[r2SCAN meta-GGA] monosodium phosphoramidate (NaPO₃NH₃) (P6₃, hexagonal), temperature: 300 K: lattice thermal conductivity = 2.8 W/(m K), kL (no isotope scattering) = 2.8 W/(m K), lattice contribution to the thermal conductivity with 100 nm grains = 2.5 W/(m K), lattice thermal diffusivity (D_lat) = 1.3 mm²/s, isochoric heat capacity per unit volume = 2.20 MJ/(m³ K)
[r2SCAN meta-GGA] Ca₃Ta₂O₈ (I4₁/a, tetragonal), temperature: 300 K: κ_lat (a axis) = 1.9 W/(m K), lattice thermal conductivity along the b axis = 1.9 W/(m K), lattice thermal conductivity along [001] = 2.1 W/(m K)
[r2SCAN+U] MgV₄O₉ (P4/n, tetragonal), temperature: 300 K: κ_lat (a axis) = 2.1 W/(m K), lattice thermal conductivity along the b axis = 2.1 W/(m K), lattice thermal conductivity along [001] = 1.3 W/(m K)
[r2SCAN meta-GGA] V5Si3 (I4/mcm), at 300 K (remark: metallic, and in good metals electrons carry most of the heat; the lattice part leaves out scattering by electrons, so may be too high): lattice thermal conductivity = 16 W/(m K), kL (no isotope scattering) = 16 W/(m K), lattice contribution to the thermal conductivity with 100 nm grains = 10 W/(m K), lattice thermal diffusivity (D_lat) = 5.9 mm²/s, isochoric heat capacity per unit volume = 2.74 MJ/(m³ K), heat-capacity-weighted mean anharmonic linewidth relative to frequency (%) = 0.51; vs lab value: thermal conductivity = 13 W/(m K) (293 K)
[r2SCAN meta-GGA] Ba₃(VO)₂(PO₄)₄ (P1̄, triclinic), temperature: 300 K: κ_lat (a axis) = 1.5 W/(m K), lattice thermal conductivity along the b axis = 0.90 W/(m K), lattice thermal conductivity along [001] = 0.87 W/(m K)
[r2SCAN+U] Ca₂NiTiO₆ (R3̄, rhombohedral), temperature: 300 K: κ_lat (a axis) = 3.0 W/(m K), lattice thermal conductivity along the b axis = 3.0 W/(m K), lattice thermal conductivity along [001] = 2.8 W/(m K)
[r2SCAN meta-GGA] Y₂CF₂ (P3̄m1, trigonal), temperature: 600 K: κ_lat (a axis) = 4.2 W/(m K), lattice thermal conductivity along the b axis = 4.2 W/(m K), lattice thermal conductivity along [001] = 2.6 W/(m K)
[r2SCAN meta-GGA] CdBeSe2 (I-42d), at 300 K: lattice thermal conductivity = 7.2 W/(m K), kL (no isotope scattering) = 7.4 W/(m K), lattice contribution to the thermal conductivity with 100 nm grains = 3.1 W/(m K), lattice thermal diffusivity (D_lat) = 4.3 mm²/s, isochoric heat capacity per unit volume = 1.66 MJ/(m³ K), heat-capacity-weighted mean anharmonic linewidth relative to frequency (%) = 0.92
[r2SCAN meta-GGA] Ba₄AgAuO₆ (Cmcm, orthorhombic), temperature: 300 K: lattice thermal conductivity = 2.7 W/(m K), kL (no isotope scattering) = 2.7 W/(m K), lattice contribution to the thermal conductivity with 100 nm grains = 1.9 W/(m K), lattice thermal diffusivity (D_lat) = 1.4 mm²/s, isochoric heat capacity per unit volume = 2.00 MJ/(m³ K), heat-capacity-weighted mean anharmonic linewidth relative to frequency (%) = 3.4
[r2SCAN meta-GGA] vanadium(III) sulfide (V₂S₃) (P1̄, triclinic), temperature: 300 K: lattice thermal conductivity = 1.0 W/(m K), kL (no isotope scattering) = 1.0 W/(m K), lattice contribution to the thermal conductivity with 100 nm grains = 0.89 W/(m K), lattice thermal diffusivity (D_lat) = 0.47 mm²/s, isochoric heat capacity per unit volume = 2.13 MJ/(m³ K), heat-capacity-weighted mean anharmonic linewidth relative to frequency (%) = 7.0
[r2SCAN+rVV10] ZnIn2Te2S2 (P1), at 300 K: κ_lat (a axis) = 4.3 W/(m K), lattice thermal conductivity along the b axis = 5.5 W/(m K), lattice thermal conductivity along [001] = 6.2 W/(m K)
[r2SCAN+U] Mg₃₀ZnFeO₃₂ (P4/mmm, tetragonal), temperature: 300 K: lattice thermal conductivity = 26 W/(m K), kL (no isotope scattering) = 27 W/(m K), lattice contribution to the thermal conductivity with 100 nm grains = 12 W/(m K), lattice thermal diffusivity (D_lat) = 7.8 mm²/s, isochoric heat capacity per unit volume = 3.30 MJ/(m³ K), heat-capacity-weighted mean anharmonic linewidth relative to frequency (%) = 0.92
[r2SCAN meta-GGA] Sr₆(BP₄O₁₆)(PO₄) (I4̄c2, tetragonal), temperature: 300 K: lattice thermal conductivity = 0.76 W/(m K), kL (no isotope scattering) = 0.76 W/(m K), lattice contribution to the thermal conductivity with 100 nm grains = 0.74 W/(m K), lattice thermal diffusivity (D_lat) = 0.39 mm²/s, isochoric heat capacity per unit volume = 1.96 MJ/(m³ K)
[r2SCAN+U] CuCoFeF₆ (P4₂nm, tetragonal), temperature: 300 K: lattice thermal conductivity = 3.0 W/(m K), kL (no isotope scattering) = 3.0 W/(m K), lattice contribution to the thermal conductivity with 100 nm grains = 2.7 W/(m K), lattice thermal diffusivity (D_lat) = 0.96 mm²/s, isochoric heat capacity per unit volume = 3.09 MJ/(m³ K), heat-capacity-weighted mean anharmonic linewidth relative to frequency (%) = 5.5
[r2SCAN+U] Na2CrF4 (P21/c), at 300 K: lattice thermal conductivity = 1.9 W/(m K), kL (no isotope scattering) = 1.9 W/(m K), lattice contribution to the thermal conductivity with 100 nm grains = 1.7 W/(m K), lattice thermal diffusivity (D_lat) = 0.66 mm²/s, isochoric heat capacity per unit volume = 2.89 MJ/(m³ K), heat-capacity-weighted mean anharmonic linewidth relative to frequency (%) = 6.8
[r2SCAN meta-GGA] Pt₃In₂ (P6₃/mmc, hexagonal), temperature: 300 K (remark: metallic, and in good metals electrons carry most of the heat; the lattice part leaves out scattering by electrons, so may be too high): κ_lat (a axis) = 2.7 W/(m K), lattice thermal conductivity along the b axis = 2.7 W/(m K), lattice thermal conductivity along [001] = 1.9 W/(m K)
[r2SCAN meta-GGA] Al₂Si₂O₇ (C2/c, monoclinic), temperature: 300 K: κ_lat (a axis) = 21 W/(m K), lattice thermal conductivity along the b axis = 20 W/(m K), lattice thermal conductivity along [001] = 23 W/(m K)